Simulation summary

trigonal GaTaTiC (space group P-3m1), with the lattice vectors of HfTaGaC / PBEsol+DMFT / γel 4.064 mJ/(mol K²)
tetragonal InTiY₂N (space group P4/mmm) / PBEsol+DMFT / γel 43.730 mJ/(mol K²)
MoSiC2 (space group R3m) / PBEsol+DMFT / γel 3.828 mJ/(mol K²)
orthorhombic Ti₆CO₂ (0 0 1) (space group Pnnm), film thickness 4.4 Å / PBEsol+DMFT / γel 19.980 mJ/(mol K²)